Computed values

Compound	Space group	measured	Functional	Remark	Result
Sr<sub>6</sub>Rh<sub>2</sub>Au	P-31m	-	r²SCAN	-	electrons per atom (filled shells, Rh 4d) 9.2; band centre from the Fermi level (filled shells, Rh 4d) -1.48 eV; electrons per atom (filled shells, Au 5d) 9.9; band centre from the Fermi level (filled shells, Au 5d) -4.66 eV
Ca3Ag4In4	Immm	-	r²SCAN	-	volume 24.4 Å³ per atom
amorphous aluminum silicon boron oxynitride (Si/(Al+Si+B) = 0.39, B/(Al+Si+B) = 0.08, N/(N+O) = 0.34)	-	-	r²SCAN+rVV10	a learned potential made the glass	longitudinal speed of sound 8.22 km/s; transverse speed of sound 4.75 km/s
AlCr2VO6	R3	-	r²SCAN+U	-	field gradient Vzz (Al) 0.46 ×10²¹ V/m²; field gradient's asymmetry (Al) 0.00; quadrupole coupling size (Al) 1.63 MHz; highest NQR line (Al) 0.489 MHz; field gradient Vzz (V) 8.17 ×10²¹ V/m²; field gradient's asymmetry (V) 0.00
CsScInCl<sub>6</sub>	P312	-	HSE06	-	calculated least direct gap 1.09 eV
LaRu<sub>2</sub>	P6<sub>3</sub>/mmc	-	r²SCAN	-	field gradient Vzz (La) -2.01 ×10²¹ V/m²; field gradient's asymmetry (La) 0.00; quadrupole coupling size (La) 9.99 MHz; highest NQR line (La) 2.14 MHz
Ba<sub>7</sub>SrPt<sub>3</sub>	Cm	-	r²SCAN+rVV10	-	electrons outside the atoms per formula unit 0.17
Y<sub>3</sub>PdMg<sub>2</sub>	P4/mmm	-	LDA	-	density of states within about 0.2 eV of the Fermi level 0.892 states/eV per atom
Fe2AlSi	P4/mmm	-	r²SCAN	-	site moments (Fe) 0.22 μB
Cs<sub>2</sub>Sc<sub>2</sub>PaS<sub>6</sub>	C2/m	-	r²SCAN+rVV10	-	formation energy -2.01 eV per atom
CrOCl	Pmmn	band gap 2.8 eV	r²SCANh	-	calculated band gap 2.88 eV
CaPd5As2	Immm	-	r²SCAN	-	mean Bader basin volume (Ca) 14.0 Å³; mean Bader basin volume (Pd) 18.3 Å³; mean Bader basin volume (As) 17.3 Å³